Calculated properties

When Cr2V3I12 (space group C2/m) is calculated with r²SCAN+rVV10, the volume is 33.0 Å³ per atom.

We ran DFT (PBEsol) on D019 Ti3Sn (space group P63/mmc) and found that its volume is 17.4 Å³ per atom.

When B2 ScMg (space group Pm-3m, #221) is calculated with PET-MAD-S 1.6 (machine-learned potential), the volume is 23.4 Å³ per atom.

When KLuSnO4 (space group Pnma, #62) is calculated with r²SCAN+rVV10, the volume is 13.6 Å³ per atom.